Computed values

compound	space group	theory	result
Zr3Rh7Si4	C2/m, no. 12	r²SCAN	Im ε_inter at ħω = 3 eV 18; Im ε_inter at ħω = 5 eV 8.7
Sc4CuAg3	P4/mmm, no. 123	r²SCAN	Im ε_inter at ħω = 3 eV 8.0; Im ε_inter at ħω = 5 eV 6.5
La7Zn	Fm-3m	r²SCAN	Im ε_inter at ħω = 3 eV 7.0; Im ε_inter at ħω = 5 eV 5.1
Ni8Al2Si	C2/m, no. 12	r²SCAN	Im ε_inter at ħω = 3 eV 8.2; Im ε_inter at ħω = 5 eV 8.2
DyNi4B	P6/mmm, no. 191	r²SCAN	Im ε_inter at ħω = 0.5 eV 78; Im ε_inter at ħω = 0.75 eV 62; Im ε_inter at ħω = 1 eV 45; Im ε_inter at ħω = 1.25 eV 31; Im ε_inter at ħω = 1.5 eV 29; Im ε_inter at ħω = 2 eV 26
Ca2Pd3Sb4	I4/mmm	r²SCAN	Im ε_inter at ħω = 0.5 eV 68; Im ε_inter at ħω = 0.75 eV 47; Im ε_inter at ħω = 1 eV 36; Im ε_inter at ħω = 1.25 eV 25; Im ε_inter at ħω = 1.5 eV 20; Im ε_inter at ħω = 2 eV 9.0
MgIn8	I4/mmm	r²SCAN	Im ε_inter at ħω = 0.5 eV 238; Im ε_inter at ħω = 0.75 eV 114; Im ε_inter at ħω = 1 eV 65; Im ε_inter at ħω = 1.25 eV 45; Im ε_inter at ħω = 1.5 eV 32; Im ε_inter at ħω = 2 eV 14
YPd4Al3	R-3m, no. 166	r²SCAN	Im ε_inter at ħω = 3 eV 5.0; Im ε_inter at ħω = 5 eV 6.1
Y2GaS	Cmcm	r²SCAN	Im ε_inter at ħω = 3 eV 5.7; Im ε_inter at ħω = 5 eV 6.4
RhPtCu6	P4/mmm	r²SCAN	Im ε_inter at ħω = 0.5 eV 64; Im ε_inter at ħω = 0.75 eV 33; Im ε_inter at ħω = 1 eV 31; Im ε_inter at ħω = 1.25 eV 28; Im ε_inter at ħω = 1.5 eV 26; Im ε_inter at ħω = 2 eV 18
Ti3NbPd	C2/m, no. 12	r²SCAN	Im ε_inter at ħω = 0.5 eV 101; Im ε_inter at ħω = 0.75 eV 79; Im ε_inter at ħω = 1 eV 56; Im ε_inter at ħω = 1.25 eV 45; Im ε_inter at ħω = 1.5 eV 29; Im ε_inter at ħω = 2 eV 19
Dy2Au2In	P4/mbm	r²SCAN	Im ε_inter at ħω = 3 eV 13; Im ε_inter at ħω = 5 eV 5.4
Sr2PtAl7	P-4m2	r²SCAN	Im ε_inter at ħω = 0.5 eV 38; Im ε_inter at ħω = 0.75 eV 36; Im ε_inter at ħω = 1 eV 25; Im ε_inter at ħω = 1.25 eV 19; Im ε_inter at ħω = 1.5 eV 23; Im ε_inter at ħω = 2 eV 28
Mg3CuAl3Si2	P-62m, no. 189	r²SCAN	Im ε_inter at ħω = 3 eV 27; Im ε_inter at ħω = 5 eV 5.4
MgRu4Si3	P4/mmm	r²SCAN	Im ε_inter at ħω = 0.5 eV 21; Im ε_inter at ħω = 0.75 eV 6.1; Im ε_inter at ħω = 1 eV 3.3; Im ε_inter at ħω = 1.25 eV 2.4; Im ε_inter at ħω = 1.5 eV 2.1; Im ε_inter at ħω = 2 eV 5.1
La2Pd2Ga	P4/mbm	r²SCAN	Im ε_inter at ħω = 3 eV 11; Im ε_inter at ħω = 5 eV 7.1
FeNi2Rh	I-4m2, no. 119	r²SCAN	Im ε_inter at ħω = 0.5 eV 66; Im ε_inter at ħω = 0.75 eV 39; Im ε_inter at ħω = 1 eV 32; Im ε_inter at ħω = 1.25 eV 32; Im ε_inter at ħω = 1.5 eV 36; Im ε_inter at ħω = 2 eV 34
BaMgAu2Sn	I-4m2, no. 119	r²SCAN	Im ε_inter at ħω = 0.5 eV 38; Im ε_inter at ħω = 0.75 eV 30; Im ε_inter at ħω = 1 eV 25; Im ε_inter at ħω = 1.25 eV 25; Im ε_inter at ħω = 1.5 eV 29; Im ε_inter at ħω = 2 eV 18
La4IrNSe2	P2/m, no. 10	r2SCAN+rVV10	Im ε_inter at ħω = 0.5 eV 21; Im ε_inter at ħω = 0.75 eV 12; Im ε_inter at ħω = 1 eV 7.2; Im ε_inter at ħω = 1.25 eV 4.5; Im ε_inter at ħω = 1.5 eV 3.6; Im ε_inter at ħω = 2 eV 3.0
Ta2Ga3Al	C2/m	r²SCAN	Im ε_inter at ħω = 3 eV 22; Im ε_inter at ħω = 5 eV 13
Ba2MgIn	Fm-3m	r²SCAN	Im ε_inter at ħω = 3 eV 4.2; Im ε_inter at ħω = 5 eV 3.2
AuRhSe4	P2/m, no. 10	r²SCAN	Im ε_inter at ħω = 3 eV 13; Im ε_inter at ħω = 5 eV 5.5
Ba2MgZn3Ga4	P-4m2	r²SCAN	Im ε_inter at ħω = 3 eV 12; Im ε_inter at ħω = 5 eV 5.1
CaCuP	P-6m2, no. 187	r²SCAN	Im ε_inter at ħω = 0.5 eV 5.9; Im ε_inter at ħω = 0.75 eV 0.02; Im ε_inter at ħω = 1 eV 0.00; Im ε_inter at ħω = 1.25 eV 0.00; Im ε_inter at ħω = 1.5 eV 0.04; Im ε_inter at ħω = 2 eV 7.0